We ran r2SCAN shifted to the HSE06 gap+SOC on SrLa2Te4 (I-42d) and found that its refractive index at long wavelengths is 3.02, its electronic permittivity is 9.10, its refractive index at 589 nm is 3.70, its birefringence at long wavelengths is 0.002, its birefringence at 589 nm is 0.020 and its onset of direct absorption at 1 per μm is 1.91 eV.

We ran DFT (r2SCAN) on AlPO<sub>2</sub>S<sub>2</sub> (P1) and found that its formation energy is -1.7 eV/atom.

When Cs<sub>3</sub>KMg<sub>2</sub>I<sub>8</sub> (P-3m1) is calculated with r2SCAN+rVV10, the volume is 48 Å³/atom.

When (In<sub>2</sub>O<sub>3</sub>)<sub>0.493</sub>(SnO<sub>2</sub>)<sub>0.299</sub>(MgO)<sub>0.209</sub> glass is calculated with DFT (r2SCAN) (remark: a learned potential made the glass), the static dielectric constant is 15.920.

When C<sub>20</sub>H<sub>14</sub>F<sub>2</sub>N<sub>2</sub> (P2<sub>1</sub>/c) is calculated with r2SCAN+SOC, the valence spin splitting is 0.00 meV, the valence spin splitting coefficient α is 0.00 eV Å, the conduction spin splitting is 0.00 meV and the conduction spin splitting coefficient α is 0.00 eV Å.

We ran DFT (r2SCAN) on a neutral Zn vacancy defect (VZn) in Ca<sub>2</sub>ZnSi<sub>2</sub>O<sub>7</sub> (P-42<sub>1</sub>m) (μ_Zn at the Zn-rich limit) and found that its formation energy is 6.8 eV.

When K<sub>2</sub>PbHgF<sub>6</sub> (P4mm) is calculated with DFT (r2SCAN), the field gradient Vzz (K) is 1.39 ×10²¹ V/m², the field gradient's asymmetry (K) is 0.28, the quadrupole coupling size (K) is 2.03 MHz, the highest NQR line (K) is 1.03 MHz, the field gradient Vzz (Pb) is -16.9 ×10²¹ V/m² and the field gradient's asymmetry (Pb) is 0.00.

When Ca<sub>2</sub>Pd<sub>4</sub>InAs<sub>3</sub> (P-4m2) is calculated with DFT (r2SCAN), the wavelength (dip in reflectance) is 420 nm and the reflectance (dip in reflectance) is 29 %.

When La<sub>2</sub>Ta<sub>3</sub>Ge<sub>4</sub> (P2<sub>1</sub>/c) is calculated with DFT (r2SCAN), the nearest neighbours (Ta–Ge) is 2.61 Å and the nearest neighbours (La–Ge) is 2.97 Å.

We ran DFT (r2SCAN) on LaAg7Zn5 (Imm2) and found that its electrons per atom (filled shells, La 5d) is 2.7, its band centre from the Fermi level (filled shells, La 5d) is -2.26 eV, its electrons per atom (filled shells, La 4f) is 0.2, its band centre from the Fermi level (filled shells, La 4f) is -2.23 eV, its electrons per atom (filled shells, Ag 4d) is 9.8 and its band centre from the Fermi level (filled shells, Ag 4d) is -5.09 eV.

When Ca<sub>3</sub>Pd<sub>2</sub>Si<sub>4</sub> (C2/m) is calculated with DFT (r2SCAN), the nearest neighbours (Pd–Si) is 2.43 Å and the nearest neighbours (Ca–Si) is 3.00 Å.

When K<sub>2</sub>Al<sub>2</sub>H<sub>2</sub>O<sub>3</sub> (C2/m) is calculated with DFT (r2SCAN), the volume is 15 Å³/atom.